First-principles data

At the r2SCAN+rVV10 level, melt-quenched amorphous Ge–Sb–Te–S (25 at.% Ge, 5 at.% Sb, 53 at.% Te and 17 at.% S) (remark: a learned potential made the glass) shows a harmonic lattice specific heat C_V at 100 K of 0.187 J/g·K, a harmonic lattice specific heat C_V at 150 K of 0.216 J/g·K, a harmonic lattice specific heat C_V at 200 K of 0.231 J/g·K, a harmonic lattice specific heat C_V at 250 K of 0.239 J/g·K, a harmonic lattice specific heat C_V at 300 K of 0.244 J/g·K and a harmonic lattice specific heat C_V at 400 K of 0.249 J/g·K.